DFT results

[PBE] lead scandium tantalum oxide Pb2ScTaO6 (space group Amm2): unit-cell volume = 284.8 Å³, number of formula units Z = 2